{"compound": "TiIn", "space_group": "P4/mmm, no. 123", "method": "linear response in PBEsol", "λe-ph": 0.25}
{"compound": "BaMg₄SiSb₂", "space_group": "R3̄m, no. 166", "method": "r²SCAN, averaged at 300 K", "average hole effective mass [m_e]": 0.44}